First-principles data

La3CoAl in C2/m by DFT (r2SCAN) => volume-normalised absorption cross-section of a small spherical particle in water over 400–700 nm 15 μm²/μm³, volume-normalised absorption cross-section of a small spherical particle in water over 700–1350 nm 4.7 μm²/μm³
double perovskite FeLaNaO6W by r²SCAN+U and HSE06 => ε(0) 21